- MgIn2 in Cmmm: PBEsol with the coupling to phonons Sommerfeld coefficient γ 4.42 mJ/(mol K²)
- LaRh4Al6 in P-6m2: PBEsol with the coupling to phonons Sommerfeld coefficient γ 16.03 mJ/(mol K²)